Calculated properties

formula	symmetry	case	theory	κ_ph ∥ c (300 K, BTE, r2SCAN) [W/(m·K)]
MgIn2P12N22	Pm, monoclinic	temperature: 300	r²SCAN	3.94